- GeLi2MgO4 (space group Pc): derived from AMSET without the carriers' screening of phonons (r²SCAN's bands fitted to HSE06's, with spin-orbit coupling), and from the phonons' Boltzmann equation (r²SCAN) peak figure of merit with holes at 900 K for the lattice scaled from 300 K 0.0193